Calculated properties

Within r²SCAN, Zr3Bi (space group #11) is found to have a first-neighbor distance r(Zr–Bi) of 3.04 Å.
Within r²SCAN, Hf5ZnBi3 (space group #193) is found to have a first-neighbor distance r(Hf–Zn) of 2.73 Å, a Hf–Hf nearest-neighbor distance of 2.92 Å and a first-neighbor distance r(Hf–Bi) of 2.99 Å.
Within r²SCAN+rVV10, Ba6RhP2I3 (space group #12) is found to have a first-neighbor distance r(Ba–Rh) of 3.09 Å, a first-neighbor distance r(Ba–P) of 3.17 Å and a first-neighbor distance r(Ba–I) of 3.65 Å.
Within r²SCAN+rVV10, Ba5OSe4 (space group #79) is found to have a first-neighbor distance r(Ba–O) of 2.51 Å and a first-neighbor distance r(Ba–Se) of 3.20 Å.
Within r²SCAN, Mg2IrZn6 (space group #136) is found to have a first-neighbor distance r(Mg–Zn) of 2.69 Å, a first-neighbor distance r(Mg–Ir) of 2.71 Å and a Zn–Zn nearest-neighbor distance of 2.71 Å.
Zr3Zn2Ga (space group #65) was studied in r²SCAN, where its first-neighbor distance r(Zr–Zn) equals 2.88 Å and its first-neighbor distance r(Zr–Ga) equals 2.91 Å.
Within r²SCAN, La2Pd5Zn2 (space group #123) is found to have a first-neighbor distance r(Pd–Zn) of 2.51 Å, a Zn–Zn nearest-neighbor distance of 2.51 Å, a first-neighbor distance r(La–Pd) of 2.99 Å, a Pd–Pd nearest-neighbor distance of 2.99 Å and a first-neighbor distance r(La–Zn) of 3.27 Å.
Ni2PtAl (space group #119) was studied in r²SCAN, where its first-neighbor distance r(Ni–Al) equals 2.58 Å, its Ni–Ni nearest-neighbor distance equals 2.58 Å and its first-neighbor distance r(Ni–Pt) equals 2.58 Å.